crystal & space group & system & functional & remark & result \\
\hline
Lu$_6$TaO$_{12}$ & R$\bar{3}$ & - & DFT (r2SCAN) & - & near-Fermi-level density of states (DOS, window half-width ≈ 0.4 eV) 0.469 states/eV per atom \\
C26H22N4O6 & P-1 & - & hybrid DFT (HSE06) & - & calculated energy band gap 2.67 eV \\
Ca$_4$Cu$_2$Ga$_3$ & C2/m & - & DFT (r2SCAN) & - & DOS at E$_F$ 0.51 per eV per atom \\
LaCoGe$_2$ & Cmmm & - & DFT (r2SCAN) & - & n(La 5d) per atom summed over filled states 2.2; occupied La 5d band center relative to the Fermi level -2.68 eV; n(La 4f) per atom summed over filled states 0.2; occupied La 4f band center relative to the Fermi level -1.65 eV; n(Co 3d) per atom summed over filled states 7.9; occupied Co 3d band center relative to the Fermi level -1.83 eV \\
Na$_4$FeRhO$_6$ & C2 & - & r²SCAN+U & - & volume magnetization μ$_{0M}$ 0.26 T; spin polarization at E$_F$ 100 % \\
GdCu$_2$ScO$_4$ & P$\bar{3}$m1 & - & DFT (r2SCAN) & - & shortest Cu–O distance 1.81 Å; shortest Sc–O distance 2.18 Å; shortest Gd–O distance 2.27 Å \\
(100)-oriented GdCoC surface & P4$_2$/mmc & terminated by a half layer of Gd$_2$C over Co$_2$C & DFT (r2SCAN) & - & mean of the two principal surface stresses (tension positive) 1.4 N/m \\
C10H18Cu2N4O10 & P-1 & - & r²SCAN+rVV10 & - & volume magnetization μ$_{0M}$ 0.060 T \\
Rb$_5$Nb$_2$S$_4$Br$_9$ & Immm & - & r²SCAN+rVV10 & - & electron effective mass m$_n$* (density of states) 7.4 m_e; conduction-band effective DOS at 300 K 5e+20 per cm³; energy offset of the second conduction band from the first 0.09 eV; effective hole mass 3.0 m_e; density-of-states mass m$_d$* for holes 7.1 m_e; effective DOS N$_v$ (T = 300 K) 4.8e+20 per cm³ \\
Zr4Si3Sb5 & P-4m2 & 121Sb Mössbauer spectrum & DFT (r2SCAN) & - & ⟨δ⟩ relative to InSb 0.52 mm/s \\
NiPd$_5$As & P4/mmm & - & DFT (r2SCAN) & - & net magnetization 0.00 μB/atom \\
CoPdCu$_2$ & P$\bar{6}$m2 & - & DFT (r2SCAN) & - & formation energy from the elements 0.07 eV atom⁻¹ \\
SrPt2 & Fd-3m & - & DFT (r2SCAN) & - & Sr 4d projected DOS at the Fermi level (states/eV per Sr atom) 0.30; Pt 5d projected DOS at the Fermi level (states/eV per Pt atom) 0.59 \\
Sc2O3 & - & Ni migration by the interstitial mechanism, bixbyite, charge +2, unpaired electrons: 2 & RPA+ on HSE06's orbitals & this method missed its lab check & activation energy for 3D migration 1.91 eV \\
C$_{10}$H$_{15}$NO & P2$_1$ & - & hybrid DFT (HSE06) & - & calculated smallest valence-to-conduction band separation at the same k-point 5.87 eV; calculated E$_{gap}$ with SO coupling 5.84 eV \\
Sr0.75La0.25Al4 & I4/mmm & random alloy & DFT (r2SCAN) & - & E$_{mix}$ 1.9 meV per atom; mixing enthalpy interaction parameter 0.051 eV per shared site; ρ$_{calc}$ 3.15 g/cm3; unit-cell volume increase over the Vegard value -0.1 % \\